MgMnSe<sub>2</sub> (R3m, rhombohedral) was studied in r2SCAN+rVV10, where its C<sub>v</sub>(50 K) equals 32.0 J/(mol K), its C<sub>v</sub>(100 K) equals 61.2 J/(mol K), its C<sub>v</sub>(200 K) equals 85.6 J/(mol K), its C<sub>v</sub>(298 K) equals 92.8 J/(mol K), its C<sub>v</sub>(600 K) equals 98.0 J/(mol K) and its C<sub>v</sub>(1000 K) equals 99.2 J/(mol K).
Within DFT-r2SCAN, ZrNiGe half-Heusler is found to have a C<sub>v</sub>(50 K) of 12.3 J/(mol K), a C<sub>v</sub>(100 K) of 40.8 J/(mol K), a C<sub>v</sub>(200 K) of 63.3 J/(mol K), a C<sub>v</sub>(298 K) of 69.3 J/(mol K), a C<sub>v</sub>(600 K) of 73.5 J/(mol K) and a C<sub>v</sub>(1000 K) of 74.4 J/(mol K).
CsGd<sub>2</sub>Ag<sub>3</sub>Te<sub>5</sub> (Cmcm, orthorhombic) was studied in r2SCAN+rVV10, where its C<sub>v</sub>(50 K) equals 164 J/(mol K), its C<sub>v</sub>(100 K) equals 235 J/(mol K), its C<sub>v</sub>(200 K) equals 264 J/(mol K), its C<sub>v</sub>(298 K) equals 270 J/(mol K), its C<sub>v</sub>(600 K) equals 273 J/(mol K) and its C<sub>v</sub>(1000 K) equals 274 J/(mol K).
Within DFT-r2SCAN, Er<sub>2</sub>(SeO<sub>3</sub>)<sub>3</sub> (erbium(III) selenite) (P-1, triclinic) is found to have a C<sub>v</sub>(50 K) of 62 J/(mol K), a C<sub>v</sub>(100 K) of 137 J/(mol K), a C<sub>v</sub>(200 K) of 223 J/(mol K), a C<sub>v</sub>(298 K) of 267 J/(mol K), a C<sub>v</sub>(600 K) of 321 J/(mol K) and a C<sub>v</sub>(1000 K) of 339 J/(mol K).